| formula | space group | system | theory | result |
|---|---|---|---|---|
| cubic Cd8SeTe7 | F-43m | Se self-interstitial (Se_i), defect formation energy minimized over growth conditions | r2SCAN+rVV10 with HSE06 band edges | formation energy with Fermi level in mid gap 1.48 eV |
| eta-carbide-type Ni2OTi4 | - | - | r2SCAN | largest atomic moment 0.46 μB; magnetisation 0.40 T; size of the spin polarisation at Fermi level 43 %; lead of parallel spins over the best other order 7 meV per magnetic atom |
| triclinic C18H10Cl2 | P-1 | at 6 GPa | DD-PBE0 | calculated band gap 1.72 eV |
| rhombohedral Ag3AlSc3Se8 | R-3m | - | r2SCAN | unscreened plasma energy of free electrons 2.32 eV; least unscreened plasma energy over polarisations 2.25 eV; lowest plasmon 16.49 eV; sunlight absorbed by an opaque piece 73 %; daylight through a 10 nm film 61 %; width of hyperbolic range 0.00 eV |
| triclinic Bi5O12SbW | P1 | +3% (010) biaxial strain | HSE06 | calculated band gap 3.36 eV |
| LaNiIrAs2 | P4/nmm | - | r2SCAN | shear modulus 75.1 GPa; Young's modulus 192 GPa; Poisson ratio 0.28; density 10.2 g/cm³; hydrostatic bulk modulus 145 GPa; universal anisotropy index 0.19 |
| orthorhombic C12H20Si2 | C2221 | - | r2SCAN+rVV10 | hole mass (along b) 6.3 m_e; hole mass (along c) 17 m_e; hole mass (along a) 19 m_e |
| orthorhombic Ga2IrSr | Cmcm | - | r2SCAN | absorption of a small sphere in water (400 to 700 nm) 26 μm²/μm³; absorption of a small sphere in water (700 to 1350 nm) 6.0 μm²/μm³ |